Computed values

C12H14Cu3N16O6 in P-1, #2 was studied in r2SCAN+rVV10, where its effective hole mass in the layer plane equals 2.3 m_0, its hole DOS mass mdh equals 3.2 m_0, its VB effective density of states at room temperature equals 1.4e+20 per cm³, its spacing between the uppermost valence band and the next one of like spin equals 0.19 eV and its energy separation between the spin-up and spin-down valence-band maxima equals 0.18 eV.